## tetragonal InO5Sr4 in I4, no. 79
r2SCAN meta-GGA results
volume of the conventional unit cell (Z = 2): 336.0 Å³

## Ca2AgCd in P4/mmm
GGA-PBEsol results
volume of the unit cell (Z = 1): 101.8 Å³

## trigonal Al2GaPd2 in P-3m1, no. 164
optB88-vdW results
unit cell volume: 82.59 Å³
number of formula units Z: 1
volume per atom: 16.52 Å³

## orthorhombic Cu3La2Ni4Pd3 in Cmmm, no. 65
GGA-PBEsol results
unit cell volume: 369.1 Å³
number of atoms in the cell: 24

## rhombohedral ClF2Na in R-3m, no. 166
r²SCAN+rVV10 results
unit cell volume (hexagonal axes): 196.2 Å³
number of formula units Z: 3
volume per atom: 16.35 Å³

## CaFAt in P4/nmm
PET-MAD-S 1.6+D3(BJ) (machine-learned potential) results
unit cell volume: 155.5 Å³
number of formula units Z: 2

## orthorhombic CdSSeZn in Pmm2, no. 25
GGA-PBE results
volume of the unit cell: 98.88 Å³
number of formula units Z: 1

## tetragonal H2IrMg2 in I4/mmm, no. 139
r2SCAN meta-GGA results
cell volume (10 atoms): 127.6 Å³